r²SCAN+U run on PbY₂CoO₆ [P2₁/c] finished: magnetization M = 0.00 μ_B/atom
r²SCAN run on TiGe₇O₁₆ [Cmmm] finished: calculated band gap Eg = 2.44 eV
HSE06 + SOC run on Sr₂AuP [P2₁/m], mobile electrons finished: 900 K Seebeck coefficient when doped to 1e+18 carriers per cubic centimeter = -610 μV K⁻¹, 900 K Seebeck coefficient when doped to 1e+19 carriers per cubic centimeter = -425 μV K⁻¹, 900 K Seebeck coefficient when doped to 1e+20 carriers per cubic centimeter = -238 μV K⁻¹, 900 K Seebeck coefficient when doped to 1e+21 carriers per cubic centimeter = -115 μV K⁻¹
r²SCAN run on Sr₂PdPtN [P4/mmm] finished: Pt–N nearest-neighbor distance = 1.90 Å, Sr–N nearest-neighbor distance = 2.68 Å, Sr–Pd nearest-neighbor distance = 3.29 Å
HSE06 run on CrAu₈ [I4/mmm] finished: magnetization M = 0.50 μ_B/atom
r²SCAN with the coupling to phonons run on Cu₄AgBe₃ [P4/mmm], spin-orbit: if heavy finished: electronic heat capacity coefficient calculated with r2SCAN, after any correction for spin-orbit interaction = 6.24 mJ/(mol K²)
r²SCAN + SOC run on SrLaAgSe₂S [Cmcm] finished: undoped electrical conductivity over relaxation time along the a axis at 900 K = 5.9e-05 ×10¹⁸ per Ω m s, undoped electrical conductivity over relaxation time along the b axis at 900 K = 4.1e-05 ×10¹⁸ per Ω m s, intrinsic electrical conductivity in the c direction divided by the relaxation time at 900 K = 1.9e-05 ×10¹⁸ per Ω m s
r²SCAN+rVV10 run on amorphous C66Si34 at 2.555 g/cm³ (remark: a learned potential made the glass) finished: elastic modulus (E) = 229.008 GPa, average number of nearest neighbors per atom = 3.567, mean bond length = 1.794 Å, formation energy E_f = 0.460 eV per atom, scalar pressure = -3.067 GPa